## GeGa2Se2Te2 [#119]
PBEsol results
conventional cell volume (14 atoms): 336.6 Å³
volume per atom: 24.04 Å³

## AuK5P2 [#166]
MACE-MPA-0+D3(BJ) (machine-learned potential) results
cell volume (hexagonal axes): 676.6 Å³
number of formula units Z: 3